When ZnAl₆Si₂ (zinc aluminum silicide) in No. 12 is calculated with r2SCAN+rVV10, the unit cell volume (Z = 2) is 272.7 Å³. We ran Stillinger-Weber (force field) on Cd₃S₂Te in No. 119 and found that its conventional cell volume is 331.3 Å³, its number of atoms in the cell is 12 and its volume per atom is 27.61 Å³. When FeMn2CSi in P4/mmm is calculated with PBE, the unit-cell volume is 51.88 Å³, the number of formula units Z is 1 and the volume per atom is 10.38 Å³. When Hg₈Se₃STe₄ in No. 5 is calculated with MACE-MPA-0 (machine-learned potential), the volume of the unit cell is 1072 Å³ and the number of formula units Z is 2. When InGa₃Al₂N₆ (indium gallium aluminum nitride) in No. 8 is calculated with HSE06, the unit cell volume is 280.1 Å³, the number of formula units Z is 2 and the volume per atom is 11.67 Å³. We ran r²SCAN on calcite-type InBO3 in R-3c and found that its unit cell volume (hexagonal axes) is 315.0 Å³ and its number of atoms in the cell is 30. We ran PET-OMat-S (machine-learned potential) on Sc₂GaAl₃N₆ (scandium gallium aluminum nitride) in No. 12 and found that its cell volume V (Z = 2) is 233.0 Å³. We ran r²SCAN on MoPt9Zn2 in P4/mmm and found that its cell volume V (Z = 1) is 179.0 Å³. When HfZn3 in I4/mmm is calculated with WC, the unit cell volume (Z = 4) is 245.5 Å³. We ran r²SCAN on Fe₅As (iron arsenide) in No. 65 and found that its unit cell volume (Z = 2) is 147.6 Å³ and its volume per atom is 12.30 Å³. We ran MACE-MPA-0 (machine-learned potential) on Ba2Al3FeO8 in P3 and found that its conventional cell volume is 223.0 Å³ and its number of atoms in the cell is 14. We ran PBEsol on Ba₆Pd₅O₁₅ (barium palladium oxide) in No. 155 and found that its unit cell volume (hexagonal axes, 78 atoms) is 1163 Å³. We ran r2SCAN+rVV10 on Th(TeO₃)₂ in No. 14 and found that its unit cell volume (18 atoms) is 277.9 Å³. We ran r²SCAN on vacancy-ordered double perovskite Rb2PtCl6 in Fm-3m and found that its conventional cell volume is 992.3 Å³, its number of atoms in the cell is 36 and its volume per atom is 27.56 Å³. When Li₂FeRh₂C₂ (lithium iron rhodium carbide) in No. 55 is calculated with PBE, the unit cell volume is 139.2 Å³ and the number of atoms in the cell is 14. When rock salt CsF is calculated with LDA, the cell volume V (8 atoms) is 195.0 Å³ and the volume per atom is 24.38 Å³. When CaV₂O₆ (calcium vanadium oxide) in No. 149 is calculated with r2SCAN+U, the volume of the conventional unit cell is 454.1 Å³ and the number of atoms in the cell is 27. We ran HSE06 on YPd₂Zn₃ intermetallic in No. 191 and found that its unit cell volume (Z = 1) is 103.6 Å³. When SnGe (tin germanide) in No. 51 is calculated with PET-OMAD-S (machine-learned potential), the unit cell volume is 114.2 Å³ and the number of formula units Z is 2. When TiVAs₂ (titanium vanadium arsenide) in No. 164 is calculated with r²SCAN, the unit cell volume (Z = 1) is 69.00 Å³ and the volume per atom is 17.25 Å³. We ran r²SCAN on URh₂Cd₂ intermetallic in No. 139 and found that its volume of the unit cell (Z = 2) is 186.8 Å³. We ran PBEsol on Lu₃InS₂O₄ in No. 1 and found that its conventional cell volume (Z = 2) is 334.4 Å³. We ran PBEsol on Cu3TaAs2I2 in Cmm2 and found that its unit cell volume is 381.6 Å³ and its number of atoms in the cell is 16. When CsBe4As3 in P4/mmm is calculated with PBEsol, the cell volume (8 atoms) is 147.0 Å³.